First-principles data

compound; space group; case; functional; result
InPd6Ta; P4/mmm; -; HSE06; electronic density of states near the Fermi level (within about 0.2 eV) 0.113 states/eV per atom
Pt3RuZr2Si4; P-4m2; pressure: 10 GPa; MS-PBEl; electronic density of states near the Fermi level (within about 0.2 eV) 0.332 states/eV per atom
Al2Cu2NiPtTi2; P-4m2; -; PBEsol; "electronic density of states near the Fermi level (within about 0.2 eV) 0.467 states/eV per atom; Hill-averaged shear modulus GH 55.77 GPa; VRH Young's modulus 151.0 GPa; elastic stiffness constant C11 277.6 GPa; elastic stiffness constant C12 75.41 GPa; elastic stiffness constant C13 160.1 GPa"
Zr3C2N; I4/mmm; -; r2SCAN; "electronic density of states near the Fermi level (within about 0.2 eV) 0.208 states/eV per atom; orientationally averaged unscreened plasma frequency 5.389 eV; intraband plasma frequency ωp (E ∥ ab) 5.439 eV; ωp ∥ c 5.288 eV; (ρλ)_avg over directions 14.08 10⁻¹⁶ Ω m²; (ρλ)_ab 13.80 10⁻¹⁶ Ω m²"
Al5SiS4; I4/m; pressure: 12 GPa; WC; electronic density of states near the Fermi level (within about 0.2 eV) 0.256 states/eV per atom
LiEuP; P63/mmc; -; PBEsol+SOC; "electronic density of states near the Fermi level (within about 0.2 eV) 1.477 states/eV per atom; maximum local spin moment 6.531 μB; largest magnitude of the atomic orbital moment μL 0.350 μB"
WVTaSi6; Fmm2; -; PBEsol; electronic density of states near the Fermi level (within about 0.2 eV) 0.304 states/eV per atom
hexagonal Ni3N; -; [11-20] axis strained uniaxially by -3%; MS-B86bl; electronic density of states near the Fermi level (within about 0.2 eV) 0.576 states/eV per atom
Ru5Nb2Ti3(101); P4/mmm; thickness t = 9.0 Å; HSE06; electronic density of states near the Fermi level (within about 0.2 eV) 0.462 states/eV per atom
NdRbO2; R-3m; -; PBEsol+SOC; "electronic density of states near the Fermi level (within about 0.2 eV) 1.175 states/eV per atom; maximum local spin moment 2.801 μB; largest magnitude of the atomic orbital moment μL 1.631 μB"
ZnSiSe; P3m1; on the lattice of ZnGeSe; OFR2; "electronic density of states near the Fermi level (within about 0.2 eV) 0.325 states/eV per atom; average Fermi velocity 7.991 10⁵ m/s"
TaRu2Ge; -; (100) film, about 8 Å thick (on the ordered crystal's own axes), with Cu for the outermost Ru; r2SCAN; electronic density of states near the Fermi level (within about 0.2 eV) 0.561 states/eV per atom
Mo6WTa2; -; (100) film, thickness ≈ 12 Å, indices referred to the ordered cell; HISS+SOC; electronic density of states near the Fermi level (within about 0.2 eV) 0.430 states/eV per atom
AlInPt4Y2(10-10); P-3m1; thickness t = 11.5 Å; WC; electronic density of states near the Fermi level (within about 0.2 eV) 0.511 states/eV per atom
RhY2Ge; Amm2; constrained to the Y2AuGe lattice; HSE06; "electronic density of states near the Fermi level (within about 0.2 eV) 0.617 states/eV per atom; average Fermi velocity 3.759 10⁵ m/s"
BaZnSnSi2; I-4m2; -; HSE06; electronic density of states near the Fermi level (within about 0.2 eV) 0.301 states/eV per atom